Simulation summary

Calculations on CaHfAs2 (space group No. 166) with MACE-MPA-0 (machine-learned potential) yield a cell volume V (hexagonal axes, 12 atoms) of 274.8 Å³ and a volume per atom of 22.90 Å³.
Calculations on CaMoO3 (space group No. 74) with r²SCAN yield a cell volume V (Z = 4) of 239.0 Å³.